CaScBi in I4/mmm was studied in r2SCAN+rVV10, where its elastic constant (C11) equals 86.6 GPa, its elastic constant (C12) equals 32.0 GPa, its elastic constant (C13) equals 26.7 GPa, its elastic constant (C33) equals 97.7 GPa, its elastic constant (C44) equals 27.6 GPa and its elastic constant (C66) equals 44.6 GPa.

CsTiO6I in P312 was studied in r2SCAN meta-GGA, where its lowest optical phonon at the zone centre (negative if imaginary) equals 55.53 cm⁻¹, its mean electronic relative permittivity equals 3.311, its long-wavelength refractive index (mean over directions) equals 1.819 and its birefringence (extraordinary less ordinary index) equals -0.337.